DFT results

Formula & Symmetry & System & Functional & Remark & Conduction band minimum below the vacuum level [eV] \\
\hline
rubidium copper trichloride (RbCuCl3) & C2/c & (001) slab, terminated by Rb over Cl, from the bulk band edges & r²SCAN & - & 5.01 \\
LiInSi2O6 clinopyroxene & - & (001) slab, 7.6 Å thin film & GGA-PBEsol & - & 4.47 \\
potassium tetrachlorocobaltate (K2CoCl4) & P21/c & (010) slab, terminated by Cl over KCl, from the bulk band edges & HSE & - & 2.83 \\
double perovskite NaLa2IrO6 & - & (010) slab, terminated by O over O and La, from the bulk band edges & r²SCAN & - & 4.32 \\
boron thiophosphate (BPS4) & I222 & (010) slab, terminated by 2 S over BP, from the bulk band edges & HSE & - & 3.49 \\
Bi2GeS4 & Pnma & (001) slab, terminated by 2 S over Ge, from the bulk band edges & r2SCAN+rVV10 & - & 5.08 \\
TiO(SO4)·H2O & P212121 & (010) slab, terminated by O over Ti, O, O, O, OSH2, O, O, OSH2, O, O, O, Ti, O, O, Ti, O, O, O and OSH2, from the bulk band edges & r²SCAN & - & 5.87 \\
AgCu2TaS4 & P-42m & (100) slab, terminated by half a plane of Cu over 2 S, from the bulk band edges & r²SCAN & - & 2.78 \\
KScMo2O8 & P-3m1 & (10-10) surface, ending in O (out of MoO2) over MoO (out of MoO2) and 2 O, from the bulk band edges & HSE & - & 5.05 \\
C10H8O6Zn & C2/c & (111) slab, terminated by H (out of HC2) over H (out of H2C2), HC (out of ZnHCO3), H, H, HO, C, ZnO3 (out of ZnHCO3), HC2 (out of H2C2), 2 C (out of HC2) and HO2, from the bulk band edges & HSE & - & 2.43 \\
HfPt4S2Se8 & - & sheet & rev-vdW-DF2 & - & 4.66 \\
ordered Sc0.5In0.5N & P3m1 & (11-20) slab, 8.9 Å thin film & N12 & - & 3.13 \\
MnTiVSe2S2 & Cm & (001) slab, terminated by Se over TiS, from the bulk band edges & r²SCAN & - & 4.61 \\
AgAlTeS & I212121 & (110) surface, ending in AgAlTe2 over S, from the bulk band edges & r2SCAN+rVV10 & - & 4.22 \\
avogadrite (KBF4) & Pnma & (010) surface, 8.2 Å film & r2SCAN+rVV10 & - & 0.82 \\
cubic Rb2KFeF6 & - & (100) slab, terminated by F over 2 Rb, from the bulk band edges & r2SCAN+U & - & 2.71 \\
strontium dialuminate (SrAl4O7) & C2/c & (100) slab, terminated by half a plane of SrO over AlO2, from the bulk band edges & HSE & - & 0.65 \\
UO2Cl & - & sheet & HSE & - & 5.12 \\
Ba3Sc4O9 & R-3m & (02-27) surface, ending in Ba (out of Ba3Sc4O9) over Ba2Sc4O9 (out of Ba3Sc4O9) and Ba3Sc4O9, from the bulk band edges & r²SCAN & - & -0.24 \\
K2InCl5·H2O & Pnma & (100) surface, ending in Cl over O, from the bulk band edges & r²SCAN & - & 3.66 \\
BaYFe2O5 & P4/mmm & (103) slab, terminated by O over Fe, O, YO0.5 (out of YO) and O, from the bulk band edges & HSE & - & 2.93 \\
RbKCdO2 & I4mm & (110) slab, 5.6 Å thin film & r²SCAN & - & 1.79 \\
beta-bismuth niobate & - & (001) slab, terminated by O over Bi, from the bulk band edges & r²SCAN & - & 3.83 \\
La6OsI10 & P-1 & (011) slab, terminated by I over I (out of LaI), I, La (out of LaI), La and La, from the bulk band edges & HSE & - & 3.59 \\
Dy3GaS6 & Cmc21 & (010) slab, terminated by 2 S over S, from the bulk band edges & HSE & 4f levels left out & 4.53 \\
InWO4 & Cmmm & (111) surface, ending in O over O and InW, from the bulk band edges & HSE & - & 3.56 \\
Cs2Ge2Se5 & C2/c & (110) surface, ending in Cs over Se and 2 Se, from the bulk band edges & r2SCAN+rVV10 & - & 2.31 \\
Y2WO6 & P212121 & (011) surface, ending in half a plane of O over O, from the bulk band edges & r²SCAN & - & 2.60 \\
monoclinic scandium oxyfluoride & P21/c & (010) slab, 10.2 Å thin film & HSE & - & 1.15 \\
Ba3Zn6Si4TeO20 & C2/m & (110) slab, terminated by O over Zn (out of ZnO) and O, from the bulk band edges & HSE & - & 2.53 \\
barium hexafluorozirconate (BaZrF6) & Cmme & (111) slab, terminated by F (out of BaF2) over F, BaF (out of BaF2) and Zr, from the bulk band edges & r²SCAN & - & 1.93 \\
Pb3Sn2Se4Te & R3m & (11-20) slab, 4.3 Å thin film & DFT-LDA & - & 3.80 \\